| formula | space group | functional | remark | result |
|---|---|---|---|---|
| MnIn<sub>2</sub>F<sub>6</sub> | P-1 | r2SCAN+U | - | largest atomic moment 4.16 μB; magnetisation 0.00 T; lead of parallel spins over the best other order -1 meV per magnetic atom |
| SrCoO2F | P4/nmm | r2SCAN+U | the magnetic order is undecided | largest atomic moment 2.72 μB; magnetisation 0.00 T |